First-principles data

Pt4RhMg5 [#123] | DFT (r2SCAN) | average atomic basin volume of magnesium from Bader analysis: 5.0 Å3 | average atomic basin volume of rhodium from Bader analysis: 24.2 Å3 | average atomic basin volume of platinum from Bader analysis: 25.8 Å3
ZnInON [Pmc21] | DFT (r2SCAN) | N-site V_zz: -1.39 ×10²¹ V/m² | EFG asymmetry (N): 0.37 | magnitude of the N quadrupole coupling constant: 0.689 MHz | highest NQR transition frequency for N: 0.581 MHz
Ag4Au3Sn [Immm] | DFT (r2SCAN) | average atomic basin volume of silver from Bader analysis: 16.8 Å3 | average atomic basin volume of gold from Bader analysis: 20.0 Å3 | average atomic basin volume of tin from Bader analysis: 18.5 Å3
Ga2Cr5Ti [#115], 300 K | DFT (r2SCAN) (remark: metallic, and in good metals electrons carry most of the heat; the lattice part leaves out scattering by electrons, so may be too high) | κ_L: 13 W/(m K) | lattice thermal conductivity without isotope scattering: 13 W/(m K) | lattice thermal conductivity κ_L for 100 nm grains: 9.6 W/(m K) | lattice thermal diffusivity α_L: 4.7 mm²/s | isochoric heat capacity per unit volume: 2.68 MJ/(m³ K) | heat-capacity-weighted anharmonic phonon linewidth as a percentage of frequency: 0.37
L12 Pt3Sn [Pm-3m] | DFT-PBEsol | density of states N(E) averaged over approximately E_F ± 0.4 eV: 0.338 states/eV per atom | frequency of the highest optical mode at Γ in the computed cell: 181.3 1/cm
Cd3ZnTe4 [#25] | PET-MAD-S 1.6 (machine-learned potential) (remark: without LO-TO splitting) | highest Γ-point phonon frequency: 172 1/cm
MgCs2I2Br2 [#139] | r2SCAN+rVV10 | average atomic basin volume of cesium from Bader analysis: 40.9 Å3 | average atomic basin volume of magnesium from Bader analysis: 6.2 Å3 | average atomic basin volume of iodine from Bader analysis: 46.9 Å3 | average atomic basin volume of bromine from Bader analysis: 46.2 Å3
La2TeO6 [P212121], at 300 K | DFT (r2SCAN) | median heat-carrier MFP: 44 nm | median heat-carrier speed: 2.5 km s⁻¹ | median phonon lifetime (heat-carrying modes): 15 ps
PaOSCl [R3m] | r2SCAN+rVV10 | m_e*: 6.60 m_e
Co2PtNi3 [Amm2], (010) surface, 3.9 Å film | DFT-PBEsol | work function: 4.81 eV
La2GaSbO7 [Imma] | DFT (r2SCAN) | K/μ: 2.15 | v_l: 6.50 km s⁻¹ | shear wave velocity: 3.48 km s⁻¹ | Debye velocity: 3.89 km s⁻¹ | θ_Debye: 489 K | amorphous limit of the lattice thermal conductivity: 1.3 W/(m K)
Ag3I2Cl [P3m1] | r2SCAN with spin–orbit coupling | spin splitting ΔE_VB: 6 meV | valence-band spin-splitting coefficient α: 0.06 eV Å | spin splitting of the conduction band: 0.00 meV
lacunar spinel V4GaSe8 [#216] | optB86b-vdW | site-resolved spin magnetic moment of V: 1.16 μB
AlIrTiLi [#216] | DFT (r2SCAN) | formation enthalpy: -0.79 eV atom⁻¹
trigonal CaMg2As2 (0001)/cubic GaSb (111)A interface | r2SCAN+rVV10 with HSE06 band edges | valence-band edge of CaMg2As2 above that of GaSb: -0.75 eV | conduction-band edge of CaMg2As2 above that of GaSb: 0.48 eV
NaLiCd2Cl6 [R3] | r2SCAN shifted to the HSE06 gap | static refractive index n(0): 1.78 | high-frequency dielectric constant ε_∞: 3.17 | real part of the complex refractive index at 589 nm: 1.81 | long-wavelength birefringence: 0.005 | birefringence at 589 nm: 0.005 | ν_d: 34